Calculations on Sn2Ge3C [P3m1] with r2SCAN+SOC yield a volume of the conventional unit cell (Z = 1) of 134.6 Å³.

With DFT-r2SCAN, we obtain for L12 Fe3Pt [Pm-3m] a cell volume V of 52.72 Å³ and a number of atoms in the cell of 4.

With DFT-r2SCAN, we obtain for TiH4As2O9 [I4] a unit cell volume (Z = 4) of 682.9 Å³ and a volume per atom of 10.67 Å³.

Calculations on Rb3LiU2S6 [C2/m] with r2SCAN+rVV10 yield a unit cell volume of 648.7 Å³ and a number of atoms in the cell of 24.

Calculations on KCs2P [Fm-3m] with DFT-PBEsol yield a conventional cell volume of 591.1 Å³ and a number of atoms in the cell of 16.

With r2SCAN+rVV10, we obtain for Zn2GeTe4 [I-42m] a unit cell volume (Z = 2) of 422.9 Å³ and a volume per atom of 30.21 Å³.

Calculations on Ni4RuGa5 [P4/mmm] with DFT-r2SCAN yield a conventional cell volume (Z = 1) of 122.8 Å³ and a volume per atom of 12.28 Å³.

Calculations on Sc2Li [P21/m] with r2SCAN+D3(BJ) yield a cell volume (Z = 2) of 132.0 Å³ and a volume per atom of 22.00 Å³.

Calculations on Nd2O3 [P-3m1] with MACE-MPA-0 (machine-learned potential) yield a cell volume V of 78.14 Å³ and a number of formula units Z of 1.

Calculations on Cu2Si [Immm] with PET-OMat-S (machine-learned potential) yield a unit cell volume (6 atoms) of 73.60 Å³ and a volume per atom of 12.27 Å³.

With PET-OMat-S+D3(BJ) (machine-learned potential), we obtain for Ga5Al3Se8 [P3m1] a conventional cell volume of 391.6 Å³ and a number of formula units Z of 1.

Calculations on GeBiSbTe4 [R3m] with rev-vdW-DF2 yield a unit cell volume (hexagonal axes) of 667.3 Å³ and a number of formula units Z of 3.

With DFT-PBE, we obtain for BaPbTi2O6 [I4mm] a unit cell volume (20 atoms) of 283.8 Å³ and a volume per atom of 14.19 Å³.

With PET-OMat-S (machine-learned potential), we obtain for Hf2Fe2IrRhIn2 [P-4m2] a unit-cell volume (Z = 1) of 129.5 Å³ and a volume per atom of 16.19 Å³.

With DFT-r2SCAN, we obtain for ZrSiC2 [R3m] a unit-cell volume (hexagonal axes) of 160.2 Å³ and a number of atoms in the cell of 12.

Calculations on Zn2GeO4 [I-42m] with AM05+U yield a unit cell volume of 174.3 Å³, a number of atoms in the cell of 14 and a volume per atom of 12.45 Å³.